Simulation summary

When BaZnSi (P63/mmc) (-1.2% biaxial strain in the (10-10) plane) is calculated with AM05, the electronic density of states near the Fermi level (within about 0.2 eV) is 0.293 states/eV per atom.